First-principles data

Task: estimate the r2SCAN+D3(BJ) result for C$_6$H$_{18}$B$_3$Cl$_6$N$_3$Ge$_3$ [R3c, no. 161].
Answer: stiffness matrix element C33 14.20 GPa, stiffness matrix element C44 4.27 GPa and Poisson's ratio ν$_H$ in the Hill approximation 0.277

Task: estimate the r2SCAN meta-GGA result for Ag$_3$ScCl$_6$ [R$\bar{3}$, no. 148].
Answer: EFG V$_{zz}$ (Sc) 0.032 ×10²¹ V/m², EFG asymmetry (Sc) 0.00, magnitude of e²qQ/h at the Sc site 0.171 MHz, maximum scandium nuclear quadrupole resonance (NQR) frequency 0.037 MHz, EFG V$_{zz}$ (Cl) 5.59 ×10²¹ V/m² and EFG asymmetry (Cl) 0.96

Task: estimate the MN12-SX result for pyrochlore In$_2$Ge$_2$O$_7$.
Answer: calculated energy band gap 2.25 eV
Experimentally, In2Ge2O7 (C2/m) has a band gap of 4.43 eV.

Q: What does r2SCAN+rVV10 give for Ge$_3$TeSe$_2$ [P3m1, no. 156]?
A: The mean force-constant self-term for Ge is 66 N/m, the mean force-constant self-term for Te is 96 N/m and the mean force-constant self-term for Se is 69 N/m.